Simulation summary

Tl6At5Br (C2/m)
functional: r2SCAN+rVV10
electrons per atom (filled shells, Tl 6s): 2.0
band centre from the valence band top (filled shells, Tl 6s): -4.48 eV
electrons per atom (filled shells, Tl 6p): 1.0
electrons per atom (filled shells, At 6p): 5.1
band centre from the valence band top (filled shells, At 6p): -1.60 eV
electrons per atom (filled shells, Br 4p): 5.4